Simulation summary

compound; symmetry; case; method; remark; result
AuSbTe; C2/c; -; r2SCAN+rVV10; -; "constant-volume heat capacity (Cv, 50 K) 39.3 J/(mol K); constant-volume heat capacity (Cv, 100 K) 61.2 J/(mol K); constant-volume heat capacity (Cv, 200 K) 70.8 J/(mol K); constant-volume heat capacity (Cv, 298 K) 72.9 J/(mol K); constant-volume heat capacity (Cv, 600 K) 74.4 J/(mol K); constant-volume heat capacity (Cv, 1000 K) 74.7 J/(mol K)"
glassy Sn-Si-Al-O (cation ratio Sn:Si:Al = 56:30:14); -; -; r2SCAN+rVV10; a learned potential made the glass; "lattice vibrational entropy at 300 K 2.07 k_B per atom; zero-point energy 82.1 meV/atom"
Ni5Ba6O15; R32, #155; -; r2SCAN+U; -; "constant-volume heat capacity (Cv, 50 K) 112 J/(mol K); constant-volume heat capacity (Cv, 100 K) 242 J/(mol K); constant-volume heat capacity (Cv, 200 K) 419 J/(mol K); constant-volume heat capacity (Cv, 298 K) 515 J/(mol K); constant-volume heat capacity (Cv, 600 K) 608 J/(mol K); constant-volume heat capacity (Cv, 1000 K) 634 J/(mol K)"
AgCo3Ca2; R-3m, #166; -; PBEsol+DMFT; -; coefficient of the T-linear term in the electronic heat capacity 168.42 mJ/(mol K²)
Bi7Nd3; Immm, #71; -; ab initio molecular dynamics (r2SCAN+rVV10, at a learned potential's melting point); -; "enthalpy of fusion from ab initio molecular dynamics 182 kJ/mol; volume expansion on melting ΔV/V_s 4.7 %; V_solid at the calculated melting point T_m (ab initio MD) 33.61 Å^3/atom; melt density from ab initio molecular dynamics at the calculated melting temperature 8.95 g cm⁻³; AIMD mean atomic diffusivity in the liquid at the calculated T_m 1.1 10⁻⁵ cm²/s; DFT-MD melt DOS(E_F) at the computed melting point 0.55 per eV and atom"
AlCuTi; Imma, #74; -; PBEsol+DMFT; -; coefficient of the T-linear term in the electronic heat capacity 16.212 mJ/(mol K²)
Pd3Ni3Co2; P2/m, #10; -; PBEsol+DMFT; -; coefficient of the T-linear term in the electronic heat capacity 184.24 mJ/(mol K²)
AgNiCo8; P3m1, #156; +1% biaxial strain in the (11-20) plane; PBEsol+DMFT; -; coefficient of the T-linear term in the electronic heat capacity 149.8 mJ/(mol K²)
SnNi2Co2Y; Cmmm, #65; -; PBEsol+DMFT; -; coefficient of the T-linear term in the electronic heat capacity 63.00 mJ/(mol K²)
GaInAu6; P4/mmm, #123; -; r²SCAN; -; "energy above the hull (EAH) 66 meV/atom; atomization energy per atom 3.29 eV atom⁻¹; DOS at E_F 0.31 per eV per atom; Sommerfeld constant without mass enhancement 5.92 mJ/(mol K²); ρ 15.95 g cm⁻³; DFT+SOC formation energy -0.063 eV atom⁻¹"
U2NaRb3S6; C2/m, #12; -; r2SCAN+rVV10; -; "energy above the hull (EAH) 0.0 meV/atom; atomization energy per atom 4.56 eV atom⁻¹; DOS at E_F 0.16 per eV per atom; Sommerfeld constant without mass enhancement 4.4 mJ/(mol K²); ρ 4.73 g cm⁻³; DFT+SOC formation energy -1.727 eV atom⁻¹"
Th2CeNa3Te6; C2/m, #12; -; r2SCAN+rVV10; -; "energy above the hull (EAH) 35 meV/atom; atomization energy per atom 4.33 eV atom⁻¹; DOS at E_F 0.71 per eV per atom; Sommerfeld constant without mass enhancement 19.9 mJ/(mol K²); ρ 6.14 g cm⁻³"